Calculated properties

1. LaNi$_4$Cu [P$\bar{6}$m2]: r2SCAN meta-GGA volume-specific absorption cross-section σ$_{abs}$/V of a small sphere in H₂O (400–700 nm) 17 μm²/μm³, volume-specific absorption cross-section σ$_{abs}$/V of a small sphere in H₂O (700–1350 nm) 3.7 μm²/μm³
2. Mg2Pd4AuTe [R-3m, no. 166]: r2SCAN meta-GGA volume-specific absorption cross-section σ$_{abs}$/V of a small sphere in H₂O (400–700 nm) 20 μm²/μm³, volume-specific absorption cross-section σ$_{abs}$/V of a small sphere in H₂O (700–1350 nm) 7.1 μm²/μm³
3. Ca2Pd7InP3 [I-4m2]: r2SCAN meta-GGA volume-specific absorption cross-section σ$_{abs}$/V of a small sphere in H₂O (400–700 nm) 22 μm²/μm³, volume-specific absorption cross-section σ$_{abs}$/V of a small sphere in H₂O (700–1350 nm) 6.4 μm²/μm³
4. CaMgAu$_4$Sn$_2$ [R$\bar{3}$m]: r2SCAN meta-GGA volume-specific absorption cross-section σ$_{abs}$/V of a small sphere in H₂O (400–700 nm) 16 μm²/μm³, volume-specific absorption cross-section σ$_{abs}$/V of a small sphere in H₂O (700–1350 nm) 3.4 μm²/μm³
5. Ba2Au3Ga4Sn [P-4m2]: r2SCAN meta-GGA volume-specific absorption cross-section σ$_{abs}$/V of a small sphere in H₂O (400–700 nm) 18 μm²/μm³, volume-specific absorption cross-section σ$_{abs}$/V of a small sphere in H₂O (700–1350 nm) 5.4 μm²/μm³
6. CoRuAl$_2$ [P4/mmm]: r2SCAN meta-GGA volume-specific absorption cross-section σ$_{abs}$/V of a small sphere in H₂O (400–700 nm) 18 μm²/μm³, volume-specific absorption cross-section σ$_{abs}$/V of a small sphere in H₂O (700–1350 nm) 8.4 μm²/μm³
7. MnNi9Zn2 [P4/mmm]: r2SCAN meta-GGA volume-specific absorption cross-section σ$_{abs}$/V of a small sphere in H₂O (400–700 nm) 16 μm²/μm³, volume-specific absorption cross-section σ$_{abs}$/V of a small sphere in H₂O (700–1350 nm) 4.2 μm²/μm³
8. Ca2CuAu2 [Immm]: r2SCAN meta-GGA volume-specific absorption cross-section σ$_{abs}$/V of a small sphere in H₂O (400–700 nm) 35 μm²/μm³, volume-specific absorption cross-section σ$_{abs}$/V of a small sphere in H₂O (700–1350 nm) 5.9 μm²/μm³
9. La$_2$PtAu$_3$Ge$_4$ [P$\bar{4}$m2]: r2SCAN meta-GGA volume-specific absorption cross-section σ$_{abs}$/V of a small sphere in H₂O (400–700 nm) 17 μm²/μm³, volume-specific absorption cross-section σ$_{abs}$/V of a small sphere in H₂O (700–1350 nm) 6.7 μm²/μm³
10. Pt2PTe2 [P63/mmc]: r2SCAN+rVV10 volume-specific absorption cross-section σ$_{abs}$/V of a small sphere in H₂O (400–700 nm) 17 μm²/μm³, volume-specific absorption cross-section σ$_{abs}$/V of a small sphere in H₂O (700–1350 nm) 5.2 μm²/μm³
11. Sc$_4$NiRh$_2$ [R$\bar{3}$m]: r2SCAN meta-GGA volume-specific absorption cross-section σ$_{abs}$/V of a small sphere in H₂O (400–700 nm) 19 μm²/μm³, volume-specific absorption cross-section σ$_{abs}$/V of a small sphere in H₂O (700–1350 nm) 5.7 μm²/μm³
12. Ca$_3$CuIn$_3$Ge$_2$ [P$\bar{6}$2m]: r2SCAN meta-GGA volume-specific absorption cross-section σ$_{abs}$/V of a small sphere in H₂O (400–700 nm) 14 μm²/μm³, volume-specific absorption cross-section σ$_{abs}$/V of a small sphere in H₂O (700–1350 nm) 3.9 μm²/μm³